DFT results

Formula	Space group	Theory	Remark	Result
Hg<sub>6</sub>Si<sub>3</sub>Se<sub>11</sub>	P1, triclinic	r2SCAN	-	total spin moment 0.00 μB/formula unit
LiScAl2	Fm-3m	r2SCAN+rVV10	-	net magnetic moment 0.00 μB/formula unit
MoSn<sub>2</sub>S<sub>4</sub>Se<sub>2</sub>	C2/m, monoclinic	r2SCAN+rVV10	another spin order may be lower	magnetic moment 1.96 μB/formula unit
Pb<sub>4</sub>SBr<sub>6</sub>	Imm2, orthorhombic	r2SCAN+rVV10	-	total magnetic moment per formula unit 0.00 μB
KMn<sub>4</sub>AsTe<sub>3</sub>	Amm2, orthorhombic	r2SCAN+rVV10	-	total spin moment per formula unit 0.00 μB
Li<sub>5</sub>AlHF<sub>7</sub>	P2<sub>1</sub>3, cubic	r2SCAN	-	magnetic moment 0.00 μB/formula unit
CaAl<sub>2</sub>Si<sub>2</sub>	P-3m1, trigonal	PBE	-	magnetic moment 0.00 μB per formula unit
BiTa<sub>3</sub>Te<sub>5</sub>	Cm, monoclinic	r2SCAN+D4	-	total spin moment per formula unit 0.00 μB
HgZn3S4	I-42m	r2SCAN+rVV10	-	total spin moment 0.00 μB per formula unit
ZnBrCl	I2<sub>1</sub>2<sub>1</sub>2<sub>1</sub>, orthorhombic	r2SCAN	-	magnetic moment per formula unit 0.00 μB
La<sub>6</sub>SnTe<sub>7</sub>	P2<sub>1</sub>, monoclinic	r2SCAN+rVV10	-	net magnetic moment 0.00 μB per formula unit
SmCuSi	P6<sub>3</sub>/mmc, hexagonal	PBEsol	another spin order may be lower	magnetic moment per formula unit 5.43 μB
Li<sub>2</sub>MnBr<sub>4</sub>	I-4, tetragonal	r2SCAN+U	the magnetic order is undecided	M<sub>tot</sub> 5.00 μB per formula unit
BaPt<sub>5</sub>	P6/mmm, hexagonal	r2SCAN	-	net moment per formula unit 0.00 μB
Rb<sub>2</sub>Pu<sub>2</sub>O<sub>5</sub>	P4/mmm, tetragonal	r2SCAN+U	-	magnetic moment 0.00 μB/formula unit
Pd<sub>2</sub>ZnAl	P4/mmm, tetragonal	r2SCAN	-	total magnetic moment 0.00 μB per formula unit
KMo<sub>3</sub>Se<sub>3</sub>	P6<sub>3</sub>/m, hexagonal	r2SCAN	-	total spin moment per formula unit 0.00 μB
Ni<sub>5</sub>Co<sub>2</sub>Cu<sub>4</sub>	Cm, monoclinic	PBEsol	another spin order may be lower	magnetic moment 5.84 μB per formula unit
Ba4Co6F19	C2	r2SCAN+U	-	magnetic moment 1.00 μB per formula unit
BeB<sub>2</sub>O<sub>4</sub>	P1, triclinic	r2SCAN	-	total spin moment 0.00 μB per formula unit
MnCoNi<sub>6</sub>	R-3m, rhombohedral	PBE	another spin order may be lower	total spin moment per formula unit 8.45 μB
GdCuSi	P-6m2, hexagonal	r2SCAN	-	M<sub>tot</sub> per f.u. 7.40 Bohr magnetons
AlMoCo<sub>6</sub>	P4/mmm, tetragonal	PBEsol	another spin order may be lower	total spin moment 0.59 μB/formula unit
Fe<sub>3</sub>Co<sub>2</sub>Si<sub>2</sub>	P-4m2, tetragonal	r2SCAN	-	net moment 8.06 μB/formula unit
Ti<sub>5</sub>WCuGe	Pmm2, orthorhombic	PBEsol	-	magnetic moment per formula unit 0.00 μB
Mn<sub>2</sub>NiPd	I4/mmm, tetragonal	r2SCAN	-	total magnetic moment per formula unit 0.00 μB
MgZn<sub>3</sub>O<sub>4</sub>	R3m, rhombohedral	r2SCAN+rVV10	-	total spin moment per formula unit 0.00 μB
spinel Y<sub>2</sub>MgS<sub>4</sub>	-	r2SCAN	-	magnetic moment 0.00 μB per formula unit
MnNb<sub>2</sub>S<sub>4</sub>	Pnnm, orthorhombic	r2SCAN+rVV10	-	total magnetic moment 0.00 μB/formula unit
Li<sub>3</sub>GaGeO<sub>5</sub>	Pna2<sub>1</sub>, orthorhombic	r2SCAN	-	magnetic moment per formula unit 0.00 μB
barium monoferrite	P6<sub>3</sub>, hexagonal	r2SCAN+U	-	total magnetic moment 0.00 μB per formula unit
Mo<sub>3</sub>Fe<sub>3</sub>N	Fd-3m, cubic	PBE	not the ground state; doubtful: the run may have ended in a false, metastable or unconverged electronic or spin state	total magnetic moment 0.95 μB per formula unit